Calculated properties

We ran r2SCAN+rVV10 on Ba2CrTe3 [Pnma] and found that its energy above hull is 88 meV/atom, its cohesive energy is 4.07 eV/atom, its states at Fermi level is 0.45 per eV per atom, its unenhanced Sommerfeld coefficient is 6.36 mJ/(mol K²), its density is 5.45 g/cm³ and its formation energy with spin-orbit coupling is -1.449 eV/atom.
When TiCoPt₂Al₂ [Pm, #6] is calculated with PBEsol+DMFT, the electronic heat capacity coefficient γ is 13.236 mJ/(mol K²).
When HfTi₄MoSi₄ [P4/m, #83] is calculated with PBEsol+DMFT, the electronic heat capacity coefficient γ is 12.51 mJ/(mol K²).
We ran DFT-r2SCAN on RbTe₂O₆ [Fd-3m, #227] and found that its energy above hull is 13 meV/atom, its cohesive energy is 3.74 eV/atom, its states at Fermi level is 0.04 per eV per atom, its unenhanced Sommerfeld coefficient is 0.72 mJ/(mol K²), its density is 5.15 g/cm³ and its formation energy with spin-orbit coupling is -1.242 eV/atom.